First-principles data

At the r2SCAN level, ordered Ti₃Ta₀.₅Nb₀.₅ [No. 11] (2/2 SL) shows a mean distance from Nb to its 12 nearest neighbours of 2.928 Å and a mean distance from Ta to its 12 nearest neighbours of 2.919 Å.